First-principles data

r²SCAN run on Ag2PbPBr (Cmmm) finished: cell volume V = 253.3 Å³, number of formula units Z = 2